## Cs4Ta7Se14 (space group Pm)
DFT (r2SCAN) results
surface energy for the energetically favored orientation and termination: 0.19 J m⁻²

## Zr2GeAsTe2 (space group P-4m2)
r2SCAN+rVV10 results
surface energy for the energetically favored orientation and termination: 0.21 J m⁻²
work function of the most stable termination of the lowest-energy surface: 4.60 eV

## Sc3Al (space group P6_3/mmc), element: Al
DFT (r2SCAN) results
surface energy for the energetically favored orientation and termination: 1.33 J m⁻²
work function of the most stable termination of the lowest-energy surface: 3.78 eV
Al fraction of the lowest-energy surface in top view: 24 %